Q: What does r2SCAN give for LaY3 [R-3m]?
A: The Drude plasma frequency is 1.65 eV, the rms Fermi velocity ⟨v_F²⟩^(1/2) is 1.92 ×10⁵ m/s, the figure of merit ρ0λ is 38.3 ×10⁻¹⁶ Ω m², the ħω_p,min is 1.49 eV, the maximum Drude plasma frequency is 1.73 eV and the ρλ product along the best axis is 37.0 ×10⁻¹⁶ Ω m².

Q: What does r2SCAN give for orthorhombic YMgAl₄ [Immm, #71]?
A: The Drude plasma frequency is 4.74 eV, the rms Fermi velocity ⟨v_F²⟩^(1/2) is 7.04 ×10⁵ m/s, the figure of merit ρ0λ is 16.0 ×10⁻¹⁶ Ω m², the ħω_p,min is 4.00 eV, the maximum Drude plasma frequency is 5.21 eV and the ρλ product along the best axis is 13.9 ×10⁻¹⁶ Ω m².

Task: estimate the r2SCAN result for tetragonal Zr₃Ru₅Si₂ [P4/mbm, #127].
Answer: Drude plasma frequency 1.67 eV, rms Fermi velocity ⟨v_F²⟩^(1/2) 3.23 ×10⁵ m/s, figure of merit ρ0λ 60.1 ×10⁻¹⁶ Ω m², ħω_p,min 1.34 eV, maximum Drude plasma frequency 2.20 eV and ρλ product along the best axis 35.3 ×10⁻¹⁶ Ω m²

Q: What does r2SCAN give for rhombohedral Ba₁₂IrAu₆ [R3̄, #148]?
A: The Drude plasma frequency is 1.45 eV, the rms Fermi velocity ⟨v_F²⟩^(1/2) is 2.38 ×10⁵ m/s, the ħω_p,min is 1.32 eV and the maximum Drude plasma frequency is 1.68 eV.

Q: What does r2SCAN give for WCo2Ni [P4/mmm]?
A: The Drude plasma frequency is 2.39 eV, the rms Fermi velocity ⟨v_F²⟩^(1/2) is 2.44 ×10⁵ m/s, the figure of merit ρ0λ is 24.5 ×10⁻¹⁶ Ω m², the ħω_p,min is 2.29 eV, the maximum Drude plasma frequency is 2.45 eV and the ρλ product along the best axis is 24.1 ×10⁻¹⁶ Ω m².

Q: What does r2SCAN give for cubic MoFe₄Pt [F4̄3m, #216]?
A: The Drude plasma frequency is 3.65 eV, the rms Fermi velocity ⟨v_F²⟩^(1/2) is 3.42 ×10⁵ m/s, the figure of merit ρ0λ is 13.0 ×10⁻¹⁶ Ω m² and the spin polarization of the current is -15 %.

Task: estimate the r2SCAN result for MgPdCuAl [F-43m].
Answer: Drude plasma frequency 8.26 eV, rms Fermi velocity ⟨v_F²⟩^(1/2) 11.6 ×10⁵ m/s and figure of merit ρ0λ 8.39 ×10⁻¹⁶ Ω m²

Task: estimate the r2SCAN result for cubic YCu₆O₈Cl [Fm3̄m, #225].
Answer: Drude plasma frequency 1.34 eV, rms Fermi velocity ⟨v_F²⟩^(1/2) 2.79 ×10⁵ m/s, figure of merit ρ0λ 78.0 ×10⁻¹⁶ Ω m² and spin polarization of the current 100 %

Task: estimate the r2SCAN result for rhombohedral PaPt₂Zn [R3̄m, #166].
Answer: Drude plasma frequency 4.19 eV, rms Fermi velocity ⟨v_F²⟩^(1/2) 3.72 ×10⁵ m/s, figure of merit ρ0λ 10.9 ×10⁻¹⁶ Ω m², ħω_p,min 3.35 eV, maximum Drude plasma frequency 4.55 eV and ρλ product along the best axis 9.24 ×10⁻¹⁶ Ω m²

Q: What does r2SCAN+rVV10 give for orthorhombic Ba₃Sn₄Bi₄ [Immm, #71]?
A: The Drude plasma frequency is 2.92 eV, the rms Fermi velocity ⟨v_F²⟩^(1/2) is 5.68 ×10⁵ m/s, the figure of merit ρ0λ is 35.0 ×10⁻¹⁶ Ω m², the ħω_p,min is 2.27 eV, the maximum Drude plasma frequency is 3.85 eV and the ρλ product along the best axis is 21.9 ×10⁻¹⁶ Ω m².

Q: What does r2SCAN give for tetragonal Sr₂Ir₃InSn₄ [P4̄m2, #115]?
A: The Drude plasma frequency is 4.15 eV, the rms Fermi velocity ⟨v_F²⟩^(1/2) is 5.05 ×10⁵ m/s, the figure of merit ρ0λ is 15.1 ×10⁻¹⁶ Ω m², the ħω_p,min is 2.64 eV, the maximum Drude plasma frequency is 4.73 eV and the ρλ product along the best axis is 11.8 ×10⁻¹⁶ Ω m².

Q: What does r2SCAN give for hexagonal Nb₂MoB₆ [P6/mmm, #191]?
A: The Drude plasma frequency is 5.78 eV, the rms Fermi velocity ⟨v_F²⟩^(1/2) is 5.88 ×10⁵ m/s, the figure of merit ρ0λ is 9.30 ×10⁻¹⁶ Ω m², the ħω_p,min is 5.69 eV, the maximum Drude plasma frequency is 5.96 eV and the ρλ product along the best axis is 8.96 ×10⁻¹⁶ Ω m².

Task: estimate the r2SCAN result for SrPt3Ge2 [P63/mmc].
Answer: Drude plasma frequency 5.86 eV, rms Fermi velocity ⟨v_F²⟩^(1/2) 8.49 ×10⁵ m/s, figure of merit ρ0λ 13.4 ×10⁻¹⁶ Ω m², ħω_p,min 1.55 eV, maximum Drude plasma frequency 7.10 eV and ρλ product along the best axis 9.30 ×10⁻¹⁶ Ω m²

Q: What does r2SCAN give for hexagonal SrHgSn [P6₃mc, #186]?
A: The Drude plasma frequency is 1.42 eV, the rms Fermi velocity ⟨v_F²⟩^(1/2) is 5.46 ×10⁵ m/s, the figure of merit ρ0λ is 155 ×10⁻¹⁶ Ω m², the ħω_p,min is 1.10 eV, the maximum Drude plasma frequency is 1.56 eV and the ρλ product along the best axis is 138 ×10⁻¹⁶ Ω m².

Q: What does r2SCAN give for hexagonal Ag₆ZnAl [P6̄m2, #187]?
A: The Drude plasma frequency is 7.29 eV, the rms Fermi velocity ⟨v_F²⟩^(1/2) is 11.1 ×10⁵ m/s, the figure of merit ρ0λ is 11.0 ×10⁻¹⁶ Ω m², the ħω_p,min is 6.74 eV, the maximum Drude plasma frequency is 8.30 eV and the ρλ product along the best axis is 8.55 ×10⁻¹⁶ Ω m².

Task: estimate the r2SCAN result for LaZn2AlGe [P4/nmm].
Answer: Drude plasma frequency 3.20 eV, rms Fermi velocity ⟨v_F²⟩^(1/2) 6.01 ×10⁵ m/s, figure of merit ρ0λ 31.6 ×10⁻¹⁶ Ω m², ħω_p,min 2.68 eV, maximum Drude plasma frequency 3.43 eV and ρλ product along the best axis 29.6 ×10⁻¹⁶ Ω m²